{"formula": "CsTiI3", "sg": "C2/c", "xc": "r²SCAN+U+rVV10", "rms displacement at 298 K (Cs, a) [Å]": 0.199, "rms displacement at 298 K (Cs, b) [Å]": 0.199, "rms displacement at 298 K (Cs, c) [Å]": 0.223, "rms displacement at 298 K (Ti, a) [Å]": 0.139, "rms displacement at 298 K (Ti, b) [Å]": 0.137, "rms displacement at 298 K (Ti, c) [Å]": 0.167}
{"formula": "face-centered cubic Rh(100)/hexagonal SrAgP(10-10)", "xc": "r²SCAN+rVV10", "shortest distance across [Å]": 2.26, "interface dipole [eV]": 1.38}